| formula | space group | case | theory | remark | result |
|---|---|---|---|---|---|
| BaAg2SiTe2Se2 | C2, no. 5 | - | r²SCAN+rVV10 shifted to the HSE06 gap | - | calculated absorption onset relative to the band gap 1.19 eV; direct-transition absorption onset at α = 10 × 10⁴ cm⁻¹ 2.82 eV; α at 589 nm (direct transitions only) 1.3 per μm; ideal solar conversion efficiency of a 0.5 micron thick PV cell without phonon-assisted absorption 10.6 % |
| Sr3CaAu4 | Im-3m, no. 229 | - | DFT-r2SCAN | - | plasma frequency ωp 5.82 eV; Fermi velocity vF (rms) 7.14 ×10⁵ m/s; figure of merit ρ0λ 11.0 ×10⁻¹⁶ Ω m² |
| BaCaAl4Se4Te4 | C222 | -0.75% uniaxial strain along [010] | DFT-r2SCAN | - | calculated band gap 2.46 eV |
| CuAu-type InGaAs2 | - | Si_Ga-H_i complex, ordered alloy | DFT-HSE06 | shallow levels aren't counted | most negative thermodynamically stable charge state 0 e |